First-principles data

CdInAlSe3Te (P1, #1) by PET-OMat-S (machine-learned potential) => lowest optical phonon frequency at Γ (imaginary shown as negative) 54.51 cm^-1
ScInAl2N4 (R-3m, #166), under 10 GPa by r²SCAN => lowest optical phonon frequency at Γ (imaginary shown as negative) 129.5 cm^-1, in-plane (⊥ c) lattice thermal conductivity at 300 K 20.76 W/m·K
diindium selenide (In2Se) (P-3m1, #164) by MACE-MPA-0 (machine-learned potential) => lowest optical phonon frequency at Γ (imaginary shown as negative) 62.44 cm^-1
Pt2Co4AlGa5 (I4/mmm, #139) by SevenNet-l3i5 (machine-learned potential) => lowest optical phonon frequency at Γ (imaginary shown as negative) 38.30 cm^-1
Zn2Pb2SeS3 (Pm) by r²SCAN => lowest optical phonon frequency at Γ (imaginary shown as negative) 42.65 cm^-1
TaSi (Pnma), -0.5% uniaxial strain along [001] by HSE => lowest optical phonon frequency at Γ (imaginary shown as negative) 103.0 cm^-1
ZnSc2GeN4 (I-4, #82) by GGA-PBEsol => lowest optical phonon frequency at Γ (imaginary shown as negative) 171.9 cm^-1, ε∞ (isotropic average) 6.664, static refractive index n(0) averaged over directions 2.582, birefringence Δn (ne − no) -0.006
B8 aluminum monophosphide by HSE12s => lowest optical phonon frequency at Γ (imaginary shown as negative) 182.9 cm^-1
tetragonal rutile tin(IV) oxide by GGA-PBEsol => lowest optical phonon frequency at Γ (imaginary shown as negative) 101.9 cm^-1
MgCu2SiS4 (I-42m) by GGA-PBEsol => lowest optical phonon frequency at Γ (imaginary shown as negative) 83.01 cm^-1, ε∞ (isotropic average) 6.944, direction-averaged lattice contribution to the thermal conductivity at 300 K 6.275 W/m·K, in-plane (⊥ c) lattice thermal conductivity at 300 K 6.668 W/m·K, lattice thermal conductivity in the c direction at 300 K 5.487 W/m·K, mean phonon thermal conductivity κph at 300 K, excluding phonon-isotope scattering 6.323 W/m·K
Mg2BeSe3 (Cc) by HSE => lowest optical phonon frequency at Γ (imaginary shown as negative) 68.10 cm^-1
InBN2 (P-4m2, #115) by GGA-PBEsol => lowest optical phonon frequency at Γ (imaginary shown as negative) 242.6 cm^-1